DFT results

When Cu (Fm-3m) is measured, the resistivity is 1.7 μΩ cm (fcc, bulk). With r²SCAN, we obtain for copper (Cu) an electrical resistivity at 300 K of 1.7 μΩ-cm.
With r2SCAN+U, we obtain for Na₂Mn₃O₇ in P1̄ (remark: the magnetic order is undecided) a largest local moment of 2.60 μ_B, a saturation magnetization of 0.76 T and a magnetic energy difference ΔE = E_other − E_FM (lowest-energy other order) of 0.0 meV per magnetic atom.
Calculations on Cr₄Si₃F₂₄ in R3̄ with r2SCAN+U yield a crystallographic density D_x of 3.56 g/cm^3 and an energy above the convex hull of competing phases of 67 meV atom⁻¹.
Calculations on RuRh₂B₂ in R3m with PBE yield a crystallographic density D_x of 9.78 g/cm^3, an energy above the convex hull of competing phases of 75 meV atom⁻¹, a cohesive energy E_c of 6.39 eV atom⁻¹ and a density of states at the Fermi level of 0.85 per eV per atom.
Calculations on ZrRh₂Te in P4/nmm with PBE yield an atomic volume of 21.6 Å³/atom.
With r²SCAN, we obtain for TlMgGaO₄ in R3m an atomic volume of 12.2 Å³/atom.
Calculations on TiFe₃N in P4/nmm with r²SCAN yield a crystallographic density D_x of 6.90 g/cm^3, an energy above the convex hull of competing phases of 59 meV atom⁻¹, a cohesive energy E_c of 5.41 eV atom⁻¹ and a density of states at the Fermi level of 0.53 per eV per atom.
With r2SCAN+rVV10, we obtain for Ca₂RhH₆ in Fm3̄m a theoretical bandgap of 0.00 eV.